Computed values

spherocobaltite (cobaltous carbonate)
functional: BEEF-vdW
calculated band gap Eg: 0.78 eV

monoclinic ordered PdSn₀.₂₅Ge₀.₇₅ in Pm, No. 6
functional: HSE
calculated band gap Eg: 0.00 eV

monoclinic Ba₅Mg in C2/m, No. 12
functional: AM05
calculated band gap Eg: 0.00 eV

cubic Cu₁₃MoSi₃S₁₆ in P-43n, No. 218
functional: HSE
calculated band gap Eg: 0.00 eV

monoclinic Tl₂SrI₈ in C2/m, No. 12
functional: r2SCAN+rVV10
calculated band gap Eg: 1.29 eV

MgAu5Ga in P4/mmm
functional: HSE
calculated band gap Eg: 0.00 eV

chalcopyrite silver gallium disulfide in I-42d, No. 122, (100) biaxial strain, ε = +1.6%
functional: r2SCANh
calculated band gap Eg: 2.14 eV
expt.: unstrained AgGaS2 (I-42d): band gap = 2.67 eV

trigonal ordered Ba₀.₅Ca₀.₅PdGa in P-3m1, No. 164
functional: r²SCAN
calculated band gap Eg: 0.00 eV